DFT results

K2AmP4O12 in I-4 by r2SCAN meta-GGA -> magnetic moment 7.00 μB per formula unit
Co2FePd5 in #139 by r2SCAN meta-GGA (remark: another spin order may be lower) -> total magnetic moment per formula unit 9.12 Bohr magnetons
Ni2In-type MnCoSi in #194 by r2SCAN meta-GGA -> total spin moment 0.00 μB per formula unit
Nb3AuAl3 in #63 by r2SCAN meta-GGA -> magnetic moment 0.00 μB per formula unit
Mn3Co3Pt2 in #99 by r2SCAN meta-GGA (remark: not the ground state) -> net moment 18.22 μB/formula unit
ZnFeP2O7 in #1 by PBEsol+U (remark: another spin order may be lower) -> magnetic moment 4.00 μB/formula unit
TiPd5Si in P4/mmm by r2SCAN meta-GGA (remark: the magnetic order is undecided) -> net magnetic moment 0.00 μB/formula unit
NaCuCoO2 in #62 by PBE+U (remark: another spin order may be lower) -> total magnetic moment 3.0 μB per formula unit
P2Cl4 in #14 by rev-vdW-DF2 -> total spin moment per formula unit 0.00 μB
Hg4ZnSe5 in #160 by r2SCAN+rVV10 -> magnetic moment per formula unit 0.00 μB
Sc2AsS in I41/amd by r2SCAN meta-GGA -> net moment 0.00 μB/formula unit
KCdP in #194 by r2SCAN+rVV10 -> magnetic moment 0.00 μB per formula unit